We ran HSE06 hybrid DFT on a substitutionally disordered alloy of AgAl₀.₁In₀.₉O₂ in R3̄m, No. 166 and found that its theoretical band gap with SOC is 1.69 eV, its lowest direct bandgap Eg^dir at the computed k-points is 2.69 eV and its theoretical band gap bowing parameter is 0.36 eV.
We ran HSE06 hybrid DFT on Rb₄Tb₃BiS₈ in R3̄m, No. 166 (remark: 4f levels left out) and found that its theoretical band gap with SOC is 2.97 eV.
We ran HSE06 hybrid DFT on La₃BiSb₂ in Immm, No. 71 and found that its theoretical band gap with SOC is 0.00 eV.
We ran HSE06 hybrid DFT on LaSb₂P in Pm, No. 6 and found that its theoretical band gap with SOC is 0.00 eV.
We ran HSE06 hybrid DFT on CsAg₂Sb in R3̄m, No. 166 and found that its theoretical band gap with SOC is 0.00 eV.
When Li₄CrSbPo₂O₁₂ in P1, No. 1 is calculated with r2SCAN meta-GGA, the theoretical band gap with SOC is 0.34 eV.
We ran r2SCAN meta-GGA on V₂Pd₂Pt in Cmmm, No. 65 and found that its theoretical band gap with SOC is 0.00 eV.
When V2PTe2 in R-3m is calculated with r2SCAN+rVV10, the theoretical band gap with SOC is 0.00 eV.